Calculations on Cm(NO₃)(OH)₂ in P2₁ with hybrid DFT (HSE06) yield a calculated energy band gap of 4.92 eV.

With DFT (r2SCAN), we obtain for Sc2HfN3 in P-3m1 a 11 component of the elastic stiffness tensor in Voigt notation of 478 GPa, a 12 component of the elastic stiffness tensor in Voigt notation of 111 GPa, a 13 component of the elastic stiffness tensor in Voigt notation of 112 GPa, a 33 component of the elastic stiffness tensor in Voigt notation of 466 GPa, a 44 component of the elastic stiffness tensor in Voigt notation of 179 GPa and a 14 component of the elastic stiffness tensor in Voigt notation of 2.2 GPa.

Calculations on Ta₄Rh₅As₅ in I4̄ with DFT (r2SCAN) yield a distance to the convex hull of 38 meV/atom, a cohesion energy of 5.83 eV atom⁻¹, a calculated density of 10.36 g/cm³ and a ΔEf with SOC of -0.584 eV atom⁻¹.

With r2SCAN with HSE06 band edges, we obtain for a P dopant on a Si site (P(Si)) in reidite (zirconium(IV) silicate) in I4₁/a (Δμ at the growth limit of lowest defect ΔHf) (remark: further charges may be stable) a charge-state +1 formation energy (EF at the VB maximum) of -3.22 eV, a charge-state 0 formation energy (EF at the VB maximum) of 1.67 eV and a charge-state -1 formation energy (EF at the VB maximum) of 8.02 eV.

With r2SCAN+rVV10, we obtain for FrKH₂ in R3̄m an energy offset between the first and second valence bands of 1.98 eV.

With r2SCAN+U, we obtain for Sr₂Fe₃Sb(PO₄)₆ in R3 a 11 component of the elastic stiffness tensor in Voigt notation of 95.7 GPa, a 12 component of the elastic stiffness tensor in Voigt notation of 1.5 GPa, a 13 component of the elastic stiffness tensor in Voigt notation of 51.7 GPa, a 33 component of the elastic stiffness tensor in Voigt notation of 196 GPa, a 44 component of the elastic stiffness tensor in Voigt notation of 54.9 GPa and a 14 component of the elastic stiffness tensor in Voigt notation of -9.3 GPa.

Calculations on Si₀.₅₁Al₀.₃₄La₀.₁₅O₀.₈₉₆N₀.₅₇₃ glass with r2SCAN+rVV10 (remark: a learned potential made the glass) yield a specific heat capacity in the harmonic approximation at 500 K of 0.750 J g⁻¹ K⁻¹ and a specific heat capacity in the harmonic approximation at 600 K of 0.794 J g⁻¹ K⁻¹.

With r2SCAN+U, we obtain for RbNi(SeO₄)₂ in R3̄ a distance to the convex hull of 60 meV/atom and a calculated density of 4.01 g/cm³.